Calculated properties

- FeMn2Se4 (I-42m): DFT-r2SCAN density 4.66 g/cm³, energy above competing phases 107 meV/atom, cohesive energy 3.63 eV/atom, states at Fermi level 0.35 per eV per atom
- HgFeCsAs (P4/nmm): DFT-PBE density 6.68 g/cm³, energy above competing phases 23 meV/atom, cohesive energy 2.46 eV/atom, states at Fermi level 0.75 per eV per atom
- BeKP (P63/mmc): DFT-r2SCAN density 2.11 g/cm³, cohesive energy 3.24 eV/atom
- InKH3 (Pm-3m): DFT-r2SCAN density 3.48 g/cm³, cohesive energy 2.09 eV/atom, states at Fermi level 0.121 per eV per atom